PdCs<sub>2</sub>C<sub>2</sub> (space group P-3m1), hole transport by r2SCAN + SOC => highest power factor normalised by the relaxation time at 300 K 46 ×10¹⁰ W/(m K² s), highest power factor normalised by the relaxation time at 600 K 86 ×10¹⁰ W/(m K² s), highest power factor normalised by the relaxation time at 900 K 120 ×10¹⁰ W/(m K² s)
PdNb<sub>2</sub>S<sub>6</sub> (space group C2/m), hole transport by r2SCAN + SOC (remark: The undoped crystal's own electrons and holes change the coefficient by 10 μV/K or more up to 10²⁰ per cm³ at 300 K, up to 10²⁰ at 600 K and up to 10²¹ at 900 K, and the second set's often at heavier doping and lower temperature too. Those values, of which some even have their sign reversed, hang on the overlap, and on giving electrons and holes the same relaxation time. r2SCAN can close a real gap. HSE06 gives these bands a gap of 0.01 eV) => highest power factor normalised by the relaxation time at 300 K 0.77 ×10¹⁰ W/(m K² s), highest power factor normalised by the relaxation time at 600 K 0.62 ×10¹⁰ W/(m K² s), highest power factor normalised by the relaxation time at 900 K 0.26 ×10¹⁰ W/(m K² s)
Sn<sub>2</sub>HfF<sub>8</sub> (space group C2/m), hole transport by HSE06 + SOC => (S²σ/τ)_max at T = 300 K subject to abs(S) ≥ 100 μV/K 6.3 ×10¹⁰ W/(m K² s)
ordered Ba<sub>0.5</sub>Sr<sub>0.5</sub>As (space group P-62m), hole transport by r2SCAN + SOC (remark: The undoped crystal's own electrons and holes change the coefficient by 10 μV/K or more up to 10¹⁸ per cm³ at 600 K and up to 10¹⁹ at 900 K, and the second set's often at heavier doping and lower temperature too. Those values, of which some even have their sign reversed, hang on the gap, and on giving electrons and holes the same relaxation time. r2SCAN usually makes a gap too narrow. HSE06 gives these bands a gap of 0.82 eV) => highest power factor normalised by the relaxation time at 300 K 3.8 ×10¹⁰ W/(m K² s), highest power factor normalised by the relaxation time at 600 K 11 ×10¹⁰ W/(m K² s), highest power factor normalised by the relaxation time at 900 K 15 ×10¹⁰ W/(m K² s)
BiSrSbO<sub>6</sub> (space group P-31c), hole transport by r2SCAN + SOC (remark: The holes are so heavy that they may hop rather than move in bands, which the calculation assumes) => highest power factor normalised by the relaxation time at 300 K 11 ×10¹⁰ W/(m K² s), highest power factor normalised by the relaxation time at 600 K 14 ×10¹⁰ W/(m K² s), highest power factor normalised by the relaxation time at 900 K 13 ×10¹⁰ W/(m K² s)
ZrBaO<sub>3</sub> (space group Imma), hole transport by r2SCAN + SOC => highest power factor normalised by the relaxation time at 300 K 35 ×10¹⁰ W/(m K² s), highest power factor normalised by the relaxation time at 600 K 65 ×10¹⁰ W/(m K² s), highest power factor normalised by the relaxation time at 900 K 82 ×10¹⁰ W/(m K² s)
NbLiCs<sub>2</sub>S<sub>4</sub> (space group P-1), hole transport by r2SCAN + SOC => highest power factor normalised by the relaxation time at 300 K 17 ×10¹⁰ W/(m K² s), highest power factor normalised by the relaxation time at 600 K 24 ×10¹⁰ W/(m K² s)
MgB<sub>2</sub>C<sub>2</sub> (space group Cmce), conduction electrons by HSE06 + SOC => (S²σ/τ)_max at T = 300 K subject to abs(S) ≥ 100 μV/K 18 ×10¹⁰ W/(m K² s)
cubic TaBiBa<sub>2</sub>O<sub>6</sub>, hole transport by r2SCAN + SOC => highest power factor normalised by the relaxation time at 300 K 9.7 ×10¹⁰ W/(m K² s), highest power factor normalised by the relaxation time at 600 K 28 ×10¹⁰ W/(m K² s), highest power factor normalised by the relaxation time at 900 K 55 ×10¹⁰ W/(m K² s)
GaSc<sub>3</sub>O<sub>6</sub> (space group Cmc2<sub>1</sub>), hole transport by HSE06 + SOC => highest power factor normalised by the relaxation time at 300 K 8.9 ×10¹⁰ W/(m K² s), highest power factor normalised by the relaxation time at 600 K 28 ×10¹⁰ W/(m K² s), highest power factor normalised by the relaxation time at 900 K 39 ×10¹⁰ W/(m K² s)
Al<sub>3</sub>AgAs<sub>2</sub>Te<sub>2</sub> (space group P-4m2), conduction electrons by r2SCAN + SOC (remark: The undoped crystal's own electrons and holes change the coefficient by 10 μV/K or more up to 10¹⁸ per cm³ at 900 K, and the second set's often at heavier doping and lower temperature too. Those values hang on the gap, and on giving electrons and holes the same relaxation time. r2SCAN usually makes a gap too narrow. HSE06 gives these bands a gap of 1.46 eV) => (S²σ/τ)_max at T = 300 K subject to abs(S) ≥ 100 μV/K 4.4 ×10¹⁰ W/(m K² s), (S²σ/τ)_max at T = 600 K subject to abs(S) ≥ 100 μV/K 14 ×10¹⁰ W/(m K² s)
ErNbO4 (space group C2/c), holes by r2SCAN + SOC => highest power factor normalised by the relaxation time at 300 K 10 ×10¹⁰ W/(m K² s), highest power factor normalised by the relaxation time at 600 K 25 ×10¹⁰ W/(m K² s), highest power factor normalised by the relaxation time at 900 K 33 ×10¹⁰ W/(m K² s)
CoHfAs (space group Pnma), conduction electrons by r2SCAN + SOC (remark: The undoped crystal's own electrons and holes change the coefficient by 10 μV/K or more up to 10²⁰ per cm³ at 300 K, up to 10²¹ at 600 K and up to 10²¹ at 900 K, and the second set's often at heavier doping and lower temperature too. Those values hang on the overlap, and on giving electrons and holes the same relaxation time. r2SCAN can close a real gap. HSE06 gives these bands no gap) => highest power factor normalised by the relaxation time at 300 K 5.3 ×10¹⁰ W/(m K² s), highest power factor normalised by the relaxation time at 600 K 15 ×10¹⁰ W/(m K² s), highest power factor normalised by the relaxation time at 900 K 19 ×10¹⁰ W/(m K² s)
ordered SnTe<sub>0.25</sub>S<sub>0.75</sub> (space group Pm), conduction electrons by r2SCAN + SOC (remark: The undoped crystal's own electrons and holes change the coefficient by 10 μV/K or more up to 10¹⁸ per cm³ at 600 K and up to 10¹⁹ at 900 K, and the second set's often at heavier doping and lower temperature too. Those values hang on the gap, and on giving electrons and holes the same relaxation time. r2SCAN usually makes a gap too narrow. HSE06 gives these bands a gap of 0.66 eV) => highest power factor normalised by the relaxation time at 300 K 12 ×10¹⁰ W/(m K² s), highest power factor normalised by the relaxation time at 600 K 41 ×10¹⁰ W/(m K² s), highest power factor normalised by the relaxation time at 900 K 76 ×10¹⁰ W/(m K² s)
ZrPbO<sub>4</sub> (space group I4<sub>1</sub>/a), conduction electrons by r2SCAN + SOC => (S²σ/τ)_max at T = 600 K subject to abs(S) ≥ 100 μV/K 7.1 ×10¹⁰ W/(m K² s), (S²σ/τ)_max at T = 900 K subject to abs(S) ≥ 100 μV/K 14 ×10¹⁰ W/(m K² s)
ScCuCaSeS<sub>2</sub> (space group Cmcm), conduction electrons by HSE06 + SOC => highest power factor normalised by the relaxation time at 300 K 5.1 ×10¹⁰ W/(m K² s), highest power factor normalised by the relaxation time at 600 K 15 ×10¹⁰ W/(m K² s), highest power factor normalised by the relaxation time at 900 K 28 ×10¹⁰ W/(m K² s)
As<sub>2</sub>TeSe<sub>2</sub> (space group C2/m), conduction electrons by HSE06 + SOC => (S²σ/τ)_max at T = 300 K subject to abs(S) ≥ 100 μV/K 6.8 ×10¹⁰ W/(m K² s), (S²σ/τ)_max at T = 600 K subject to abs(S) ≥ 100 μV/K 16 ×10¹⁰ W/(m K² s)
SnMg<sub>2</sub>O<sub>4</sub> (space group Pbam), conduction electrons by r2SCAN + SOC => highest power factor normalised by the relaxation time at 600 K 6.6 ×10¹⁰ W/(m K² s), highest power factor normalised by the relaxation time at 900 K 12 ×10¹⁰ W/(m K² s)
PtSnSe4 (space group C2/m), holes by r2SCAN + SOC (remark: The undoped crystal's own electrons and holes change the coefficient by 10 μV/K or more up to 10¹⁹ per cm³ at 900 K, and the second set's often at heavier doping and lower temperature too. Those values hang on the gap, and on giving electrons and holes the same relaxation time. r2SCAN usually makes a gap too narrow. HSE06 gives these bands a gap of 0.99 eV) => (S²σ/τ)_max at T = 600 K subject to abs(S) ≥ 100 μV/K 10 ×10¹⁰ W/(m K² s)
double perovskite BiLaSr<sub>2</sub>O<sub>6</sub>, hole transport by r2SCAN + SOC => highest power factor normalised by the relaxation time at 300 K 12 ×10¹⁰ W/(m K² s), highest power factor normalised by the relaxation time at 600 K 23 ×10¹⁰ W/(m K² s), highest power factor normalised by the relaxation time at 900 K 28 ×10¹⁰ W/(m K² s)
NbLi<sub>5</sub>O<sub>5</sub> (space group C2/c), hole transport by HSE06 + SOC => highest power factor normalised by the relaxation time at 300 K 23 ×10¹⁰ W/(m K² s), highest power factor normalised by the relaxation time at 600 K 34 ×10¹⁰ W/(m K² s), highest power factor normalised by the relaxation time at 900 K 37 ×10¹⁰ W/(m K² s)
RaF<sub>2</sub> (space group Fm-3m), hole transport by HSE06 + SOC => highest power factor normalised by the relaxation time at 300 K 21 ×10¹⁰ W/(m K² s), highest power factor normalised by the relaxation time at 600 K 24 ×10¹⁰ W/(m K² s), highest power factor normalised by the relaxation time at 900 K 21 ×10¹⁰ W/(m K² s)
InZnAgTe<sub>3</sub> (space group Cm), conduction electrons by r2SCAN + SOC (remark: The undoped crystal's own electrons and holes change the coefficient by 10 μV/K or more up to 10¹⁸ per cm³ at 900 K, and the second set's often at heavier doping and lower temperature too. Those values hang on the gap, and on giving electrons and holes the same relaxation time. r2SCAN usually makes a gap too narrow. HSE06 gives these bands a gap of 0.87 eV) => highest power factor normalised by the relaxation time at 300 K 4.0 ×10¹⁰ W/(m K² s), highest power factor normalised by the relaxation time at 600 K 14 ×10¹⁰ W/(m K² s), highest power factor normalised by the relaxation time at 900 K 28 ×10¹⁰ W/(m K² s)
ordered SrSe<sub>0.8</sub>S<sub>0.2</sub> (space group I4/mmm), conduction electrons by r2SCAN + SOC => highest power factor normalised by the relaxation time at 300 K 10 ×10¹⁰ W/(m K² s), highest power factor normalised by the relaxation time at 600 K 27 ×10¹⁰ W/(m K² s), highest power factor normalised by the relaxation time at 900 K 50 ×10¹⁰ W/(m K² s)
Bi<sub>2</sub>Ba<sub>4</sub>O (space group I4mm), conduction electrons by r2SCAN + SOC (remark: The undoped crystal's own electrons and holes change the coefficient by 10 μV/K or more up to 10¹⁸ per cm³ at 600 K and up to 10¹⁹ at 900 K, and the second set's often at heavier doping and lower temperature too. Those values hang on the gap, and on giving electrons and holes the same relaxation time. r2SCAN usually makes a gap too narrow. HSE06 gives these bands a gap of 0.49 eV) => (S²σ/τ)_max at T = 300 K subject to abs(S) ≥ 100 μV/K 2.2 ×10¹⁰ W/(m K² s), (S²σ/τ)_max at T = 600 K subject to abs(S) ≥ 100 μV/K 6.9 ×10¹⁰ W/(m K² s)
Ag2ZnSnTe4 (space group I-4), holes by r2SCAN + SOC (remark: The undoped crystal's own electrons and holes change the coefficient by 10 μV/K or more up to 10¹⁹ per cm³ at 600 K and up to 10¹⁹ at 900 K, and the second set's often at heavier doping and lower temperature too. Those values, of which some even have their sign reversed, hang on the gap, and on giving electrons and holes the same relaxation time. r2SCAN usually makes a gap too narrow. HSE06 gives these bands a gap of 0.69 eV) => highest power factor normalised by the relaxation time at 300 K 5.0 ×10¹⁰ W/(m K² s), highest power factor normalised by the relaxation time at 600 K 16 ×10¹⁰ W/(m K² s), highest power factor normalised by the relaxation time at 900 K 31 ×10¹⁰ W/(m K² s)
Zn2P2Se6 (space group R-3), electrons by HSE06 + SOC => highest power factor normalised by the relaxation time at 300 K 11 ×10¹⁰ W/(m K² s), highest power factor normalised by the relaxation time at 600 K 38 ×10¹⁰ W/(m K² s), highest power factor normalised by the relaxation time at 900 K 61 ×10¹⁰ W/(m K² s)
rock-salt MgSe, conduction electrons by HSE06 + SOC => highest power factor normalised by the relaxation time at 300 K 7.0 ×10¹⁰ W/(m K² s), highest power factor normalised by the relaxation time at 600 K 19 ×10¹⁰ W/(m K² s), highest power factor normalised by the relaxation time at 900 K 35 ×10¹⁰ W/(m K² s)
SnMgAsP (space group I2<sub>1</sub>2<sub>1</sub>2<sub>1</sub>), conduction electrons by HSE06 + SOC => highest power factor normalised by the relaxation time at 300 K 15 ×10¹⁰ W/(m K² s), highest power factor normalised by the relaxation time at 600 K 50 ×10¹⁰ W/(m K² s), highest power factor normalised by the relaxation time at 900 K 86 ×10¹⁰ W/(m K² s)
orthorhombic K<sub>2</sub>SO<sub>4</sub>, hole transport by HSE06 + SOC (remark: The holes are so heavy that they may hop rather than move in bands, which the calculation assumes) => highest power factor normalised by the relaxation time at 300 K 7.9 ×10¹⁰ W/(m K² s), highest power factor normalised by the relaxation time at 600 K 10 ×10¹⁰ W/(m K² s), highest power factor normalised by the relaxation time at 900 K 9.2 ×10¹⁰ W/(m K² s)
CsH2AsO4 (space group Fdd2), electrons by HSE06 + SOC => highest power factor normalised by the relaxation time at 300 K 2.9 ×10¹⁰ W/(m K² s), highest power factor normalised by the relaxation time at 600 K 8.0 ×10¹⁰ W/(m K² s), highest power factor normalised by the relaxation time at 900 K 14 ×10¹⁰ W/(m K² s)
Zn<sub>3</sub>Ba<sub>2</sub>As<sub>2</sub>O<sub>2</sub> (space group I4/mmm), hole transport by HSE06 + SOC => highest power factor normalised by the relaxation time at 300 K 6.7 ×10¹⁰ W/(m K² s), highest power factor normalised by the relaxation time at 600 K 22 ×10¹⁰ W/(m K² s), highest power factor normalised by the relaxation time at 900 K 38 ×10¹⁰ W/(m K² s)